When F$_{6}$HK$_{2}$Tl [P$\bar{1}$, triclinic] is calculated with r²SCAN, the energy above the ground-state hull is 52 meV/atom, the E$_{coh}$ per atom is 3.51 eV atom⁻¹, the ρ$_{calc}$ is 4.43 g/cm^3 and the spin-orbit-corrected formation energy per atom is -2.358 eV atom⁻¹. We ran r2SCAN+rVV10 on ClSTl$_{3}$ [C2/m, monoclinic] and found that its Tl–S nearest-neighbor distance is 2.86 Å and its Tl–Cl nearest-neighbor distance is 3.07 Å. When RbS$_{8}$Sn$_{4}$ [C2/m, monoclinic] (600 K) is calculated with r2SCAN+rVV10, the median mean free path of heat carriers is 7.1 nm, the median v$_{g}$ (heat carriers) is 2.4 km/s and the median relaxation time τ of the heat carriers is 2.6 ps. When CsCrP2S7 [C2] is calculated with r²SCAN, the centroid of the Cs-projected phonon DOS is 45 1/cm, the centroid of the Cr-projected phonon DOS is 226 1/cm, the centroid of the P-projected phonon DOS is 402 1/cm and the centroid of the S-projected phonon DOS is 246 1/cm. When CaSn3S4 [Pm] is calculated with r2SCAN+rVV10, the elastic constant C$_{46}$ is 0.2 GPa. We ran r²SCAN on Pt$_{8}$Sn$_{5}$Th$_{10}$ [I4/mcm, tetragonal] and found that its net spin moment is 0.00 μB/atom. When electrons in SrPtGeO5 [C2/c] is calculated with HSE06 + spin-orbit coupling, the thermoelectric power (TEP) at room temperature with doping of 1e+18 per cubic centimetre is -491 μV/K, the thermoelectric power (TEP) at room temperature with doping of 1e+19 per cubic centimetre is -297 μV/K, the thermoelectric power (TEP) at room temperature with doping of 1e+20 per cubic centimetre is -124 μV/K and the thermoelectric power (TEP) at room temperature with doping of 1e+21 per cubic centimetre is -28 μV/K. We ran r²SCAN on HfMo$_{14}$Ta [Cmmm, orthorhombic] and found that its real part of the dielectric function at 633 nm is -1.4 and its optical dielectric constant (imaginary part, 633 nm) is 29.